DFT results

| Compound | Space group | Theory | Remark | Result |
|---|---|---|---|---|
| Cs2Ge3Te8Zn | P212121 | rVV10 | - | unit cell volume (Z = 4) 2075 Å³ |
| FePtSi | P63/mmc | PET-OMat-S (machine-learned potential) | - | unit cell volume 81.28 Å³; number of formula units Z 2; volume per atom 13.55 Å³ |
| AlGeHPb | P3m1 | r2SCAN | doubtful: two programs disagree under PBEsol | unit cell volume 77.42 Å³; number of atoms in the cell 4; volume per atom 19.36 Å³ |
| calcium zirconium oxide CaZrO3 | Cmcm | LDA | - | unit cell volume (20 atoms) 242.5 Å³ |